## CaPt<sub>2</sub>Al<sub>4</sub> intermetallic (space group Pnma)
DFT-r2SCAN results
average atomic basin volume of calcium from Bader analysis: 12.7 Å³
average atomic basin volume of platinum from Bader analysis: 36.0 Å³
average atomic basin volume of aluminum from Bader analysis: 9.4 Å³

## ZrV<sub>2</sub>O<sub>7</sub> (zirconium vanadium oxide) (space group Pa-3)
DFT-r2SCAN results
average atomic basin volume of zirconium from Bader analysis: 10.2 Å³
average atomic basin volume of vanadium from Bader analysis: 7.8 Å³
average atomic basin volume of oxygen from Bader analysis: 18.8 Å³

## K<sub>2</sub>Pu<sub>2</sub>SnS<sub>6</sub> (potassium plutonium tin sulfide) (space group C2/m)
r²SCAN+rVV10 results
average atomic basin volume of potassium from Bader analysis: 22.1 Å³
average atomic basin volume of plutonium from Bader analysis: 20.6 Å³
average atomic basin volume of tin from Bader analysis: 15.3 Å³
average atomic basin volume of sulfur from Bader analysis: 33.0 Å³

## LaAgAuAl<sub>2</sub> intermetallic (space group I-4m2)
DFT-r2SCAN results
average atomic basin volume of lanthanum from Bader analysis: 23.1 Å³
average atomic basin volume of silver from Bader analysis: 24.8 Å³
average atomic basin volume of gold from Bader analysis: 29.9 Å³
average atomic basin volume of aluminum from Bader analysis: 14.2 Å³

## Pd<sub>5</sub>Al<sub>6</sub> intermetallic (space group Immm)
DFT-r2SCAN results
average atomic basin volume of palladium from Bader analysis: 23.8 Å³
average atomic basin volume of aluminum from Bader analysis: 7.5 Å³

## CsCrTiF<sub>6</sub> (cesium chromium titanium fluoride) (space group C2)
r²SCAN+U results
average atomic basin volume of cesium from Bader analysis: 39.3 Å³
average atomic basin volume of chromium from Bader analysis: 10.6 Å³
average atomic basin volume of titanium from Bader analysis: 8.1 Å³
average atomic basin volume of fluorine from Bader analysis: 15.5 Å³

## Cs3PmSb2O6 (space group P-3m1)
DFT-r2SCAN results
average atomic basin volume of cesium from Bader analysis: 34.5 Å³
average atomic basin volume of promethium from Bader analysis: 16.3 Å³
average atomic basin volume of antimony from Bader analysis: 28.4 Å³
average atomic basin volume of oxygen from Bader analysis: 16.5 Å³

## BaLaAgS3 (space group Pnma)
r²SCAN+rVV10 results
average atomic basin volume of silver from Bader analysis: 19.7 Å³
average atomic basin volume of barium from Bader analysis: 26.7 Å³
average atomic basin volume of lanthanum from Bader analysis: 20.6 Å³
average atomic basin volume of sulfur from Bader analysis: 29.6 Å³

## Ag3Zn3In (space group P63/m)
DFT-r2SCAN results
average atomic basin volume of silver from Bader analysis: 18.4 Å³
average atomic basin volume of zinc from Bader analysis: 14.3 Å³
average atomic basin volume of indium from Bader analysis: 18.2 Å³

## Cs2TlLaBr6 (space group P21/c)
r²SCAN+rVV10 results
average atomic basin volume of cesium from Bader analysis: 40.2 Å³
average atomic basin volume of thallium from Bader analysis: 32.0 Å³
average atomic basin volume of lanthanum from Bader analysis: 21.6 Å³
average atomic basin volume of bromine from Bader analysis: 43.9 Å³

## La<sub>4</sub>Ag<sub>3</sub>Sn intermetallic (space group I4/mmm)
DFT-r2SCAN results
average atomic basin volume of lanthanum from Bader analysis: 25.2 Å³
average atomic basin volume of silver from Bader analysis: 30.5 Å³
average atomic basin volume of tin from Bader analysis: 37.3 Å³

## CaIrGe2 (space group Cmcm)
DFT-r2SCAN results
average atomic basin volume of calcium from Bader analysis: 13.4 Å³
average atomic basin volume of iridium from Bader analysis: 23.3 Å³
average atomic basin volume of germanium from Bader analysis: 19.7 Å³

## Ag<sub>2</sub>BaSiTeSe<sub>3</sub> (space group P1)
r²SCAN+rVV10 results
average atomic basin volume of silver from Bader analysis: 22.4 Å³
average atomic basin volume of barium from Bader analysis: 27.5 Å³
average atomic basin volume of silicon from Bader analysis: 9.8 Å³
average atomic basin volume of tellurium from Bader analysis: 37.7 Å³
average atomic basin volume of selenium from Bader analysis: 32.4 Å³

## CsBe2VF8 (space group R-3)
r²SCAN+U results
average atomic basin volume of cesium from Bader analysis: 37.2 Å³
average atomic basin volume of beryllium from Bader analysis: 1.3 Å³
average atomic basin volume of vanadium from Bader analysis: 7.7 Å³
average atomic basin volume of fluorine from Bader analysis: 15.7 Å³

## Ca<sub>2</sub>Mg<sub>3</sub>Pd intermetallic (space group R-3m)
DFT-r2SCAN results
average atomic basin volume of calcium from Bader analysis: 16.8 Å³
average atomic basin volume of magnesium from Bader analysis: 18.2 Å³
average atomic basin volume of palladium from Bader analysis: 59.2 Å³

## BaBi<sub>2</sub>CuS<sub>4</sub> (barium bismuth copper sulfide) (space group Cmcm)
r²SCAN+rVV10 results
average atomic basin volume of barium from Bader analysis: 26.6 Å³
average atomic basin volume of bismuth from Bader analysis: 23.0 Å³
average atomic basin volume of copper from Bader analysis: 13.9 Å³
average atomic basin volume of sulfur from Bader analysis: 27.0 Å³

## NbV2Ru3 (space group Pmma)
DFT-r2SCAN results
average atomic basin volume of niobium from Bader analysis: 12.1 Å³
average atomic basin volume of vanadium from Bader analysis: 10.0 Å³
average atomic basin volume of ruthenium from Bader analysis: 18.0 Å³

## Zr<sub>3</sub>Ni<sub>12</sub>Al intermetallic (space group P4/mmm)
DFT-r2SCAN results
average atomic basin volume of zirconium from Bader analysis: 11.9 Å³
average atomic basin volume of nickel from Bader analysis: 13.0 Å³
average atomic basin volume of aluminum from Bader analysis: 5.5 Å³

## Au4ZnIn (space group P21/m)
DFT-r2SCAN results
average atomic basin volume of gold from Bader analysis: 20.0 Å³
average atomic basin volume of zinc from Bader analysis: 11.8 Å³
average atomic basin volume of indium from Bader analysis: 16.1 Å³

## RhPt<sub>5</sub>Zn<sub>6</sub> intermetallic (space group P2/m)
DFT-r2SCAN results
average atomic basin volume of rhodium from Bader analysis: 16.1 Å³
average atomic basin volume of platinum from Bader analysis: 18.3 Å³
average atomic basin volume of zinc from Bader analysis: 10.1 Å³

## CsLi<sub>2</sub>BaBr<sub>5</sub> (cesium lithium barium bromide) (space group P4/mmm)
r²SCAN+rVV10 results
average atomic basin volume of cesium from Bader analysis: 39.2 Å³
average atomic basin volume of lithium from Bader analysis: 4.0 Å³
average atomic basin volume of barium from Bader analysis: 27.0 Å³
average atomic basin volume of bromine from Bader analysis: 40.3 Å³

## Li<sub>5</sub>Hg<sub>4</sub>Pb intermetallic (space group P4/mmm)
DFT-r2SCAN results
average atomic basin volume of lithium from Bader analysis: 3.7 Å³
average atomic basin volume of mercury from Bader analysis: 32.9 Å³
average atomic basin volume of lead from Bader analysis: 38.0 Å³

## La2GeTe (space group R-3m)
r²SCAN+rVV10 results
average atomic basin volume of lanthanum from Bader analysis: 24.4 Å³
average atomic basin volume of germanium from Bader analysis: 37.9 Å³
average atomic basin volume of tellurium from Bader analysis: 43.6 Å³

## Zn<sub>2</sub>BO<sub>4</sub>H (space group P2<sub>1</sub>)
DFT-r2SCAN results
average atomic basin volume of zinc from Bader analysis: 11.1 Å³
average atomic basin volume of hydrogen from Bader analysis: 2.1 Å³
average atomic basin volume of boron from Bader analysis: 1.7 Å³
average atomic basin volume of oxygen from Bader analysis: 16.6 Å³

## SmMn<sub>4</sub>Al<sub>8</sub> intermetallic (space group I4/mmm)
DFT-r2SCAN results
average atomic basin volume of samarium from Bader analysis: 18.3 Å³
average atomic basin volume of manganese from Bader analysis: 18.1 Å³
average atomic basin volume of aluminum from Bader analysis: 14.2 Å³

## Ag<sub>3</sub>Zn<sub>3</sub>Al intermetallic (space group P6<sub>3</sub>/m)
DFT-r2SCAN results
average atomic basin volume of silver from Bader analysis: 18.4 Å³
average atomic basin volume of zinc from Bader analysis: 13.9 Å³
average atomic basin volume of aluminum from Bader analysis: 11.5 Å³

## NiCdGe<sub>2</sub>O<sub>6</sub> (space group C2/c)
r²SCAN+U results
average atomic basin volume of cadmium from Bader analysis: 14.0 Å³
average atomic basin volume of nickel from Bader analysis: 8.8 Å³
average atomic basin volume of germanium from Bader analysis: 7.8 Å³
average atomic basin volume of oxygen from Bader analysis: 13.1 Å³

## KPu<sub>2</sub>F<sub>6</sub> (potassium plutonium fluoride) (space group I4/mmm)
r²SCAN+U results
average atomic basin volume of potassium from Bader analysis: 18.4 Å³
average atomic basin volume of plutonium from Bader analysis: 20.1 Å³
average atomic basin volume of fluorine from Bader analysis: 15.1 Å³

## AuAsTe (space group Cm)
r²SCAN+rVV10 results
average atomic basin volume of gold from Bader analysis: 22.4 Å³
average atomic basin volume of arsenic from Bader analysis: 22.6 Å³
average atomic basin volume of tellurium from Bader analysis: 28.3 Å³

## Ba<sub>5</sub>Hf<sub>2</sub>N<sub>6</sub> (barium hafnium nitride) (space group P-1)
DFT-r2SCAN results
average atomic basin volume of barium from Bader analysis: 27.0 Å³
average atomic basin volume of hafnium from Bader analysis: 13.2 Å³
average atomic basin volume of nitrogen from Bader analysis: 19.8 Å³

## CoSiF6 (space group R-3)
r²SCAN+U results
average atomic basin volume of cobalt from Bader analysis: 9.2 Å³
average atomic basin volume of silicon from Bader analysis: 2.3 Å³
average atomic basin volume of fluorine from Bader analysis: 12.9 Å³

## Fr2CuNbS4 (space group Fddd)
r²SCAN+rVV10 results
average atomic basin volume of francium from Bader analysis: 42.5 Å³
average atomic basin volume of copper from Bader analysis: 13.8 Å³
average atomic basin volume of niobium from Bader analysis: 14.1 Å³
average atomic basin volume of sulfur from Bader analysis: 33.7 Å³